La6Bi2As3Te (C2/m) / r2SCAN+rVV10 / electronic density of states N(EF) with SO coupling: 0.24 per eV per atom